Calculated properties

formula; space group; system; method; remark; result
Sn3Mg5K2; I4/mmm; conduction electrons; HSE06 with spin–orbit coupling; -; "Seebeck coefficient at 900 K (doping 1e+18 per cm³) -45 μV/K; Seebeck coefficient at 900 K (doping 1e+19 per cm³) -46 μV/K; Seebeck coefficient at 900 K (doping 1e+20 per cm³) -55 μV/K; Seebeck coefficient at 900 K (doping 1e+21 per cm³) -87 μV/K"
Pb6S5; C2/m; -; r²SCAN+rVV10; -; resistivity times mean free path along worst axis 317 ×10⁻¹⁶ Ω m²
HfPd5In2; I4/mmm; -; r²SCAN; -; "wavelength (dip in reflectance) 690 nm; reflectance (dip in reflectance) 49 %"
rhombohedral SbI3; -; Sb interstitial, in equilibrium with the host's decomposition products; r²SCAN+rVV10 with HSE06 band edges; further charges may be stable; "formation energy with Fermi level at valence band top (charge +3) -2.36 eV; formation energy with Fermi level at valence band top (charge +2) -0.76 eV; formation energy with Fermi level at valence band top (charge +1) 0.74 eV; formation energy with Fermi level at valence band top (charge 0) 1.78 eV; formation energy with Fermi level at valence band top (charge -1) 2.73 eV"
CuAu (101) on top of BP (110); -; -; r²SCAN+rVV10 with HSE06 band edges; -; electron barrier 1.33 eV
CuYS2; P3m1; -; r²SCAN; -; "electron mass (in the ab plane) 0.65 m_e; electron mass (along c) 2.0 m_e"
VCa3I8; R-3m; -; r²SCAN+U+rVV10; -; calculated band gap 2.94 eV
Rh8Fe3CoO16; P-4m2; -; r²SCAN+U; -; formation energy -1.14 eV/atom
CuNi6Ti; P4/mmm; -; r²SCAN; -; bulk modulus 208 GPa
GaOs gate on amorphous Al2O3; -; -; r²SCAN with HSE06 band edges; "a learned potential made the glass; doubtful"; hole barrier 4.305 eV
bct Sn; I4/mmm; -; r²SCAN; -; "plasma frequency 11.35 eV; rms Fermi velocity 16.1 ×10⁵ m/s; resistivity times mean free path 6.24 ×10⁻¹⁶ Ω m²; lowest plasma frequency 10.91 eV; highest plasma frequency 12.19 eV; resistivity times mean free path along best axis 5.46 ×10⁻¹⁶ Ω m²"
BN; F-43m; Be on B's site next to a vacancy of N; HSE06; -; "net spin moment (charge +2) 0 μB; net spin moment (charge +1) 1 μB; net spin moment (charge 0) 0 μB; net spin moment (charge -1) 1 μB"
Ni3Cd; I4/mmm; on the lattice of Ni3Zn; LDA; -; magnetic moment 0.17 μB/atom
AgBiFe2O8; P1; -; PBEsol+U; -; "largest shear thickness coupling k2 10.0 %; largest clamped film e31f 2.04 C/m²; largest harvesting figure 9.4 GPa"
CrAl2InS6; C2/c; -; r²SCAN; -; "vibrational free energy (50 K) 47 meV/atom; vibrational free energy (100 K) 44 meV/atom; vibrational free energy (200 K) 31 meV/atom; vibrational free energy (298 K) 9 meV/atom; vibrational free energy (600 K) -99 meV/atom; vibrational free energy (1000 K) -300 meV/atom"
InNi2Er2; Cmmm; -; r²SCAN; -; formation energy -0.58 eV/atom